{"formula": "trigonal K2NpP2O8", "sg": "P-3", "xc": "r2SCAN+U", "nearest-neighbour P–O distance [Å]": 1.51, "nearest-neighbour Np–O distance [Å]": 2.25, "nearest-neighbour K–O distance [Å]": 2.62}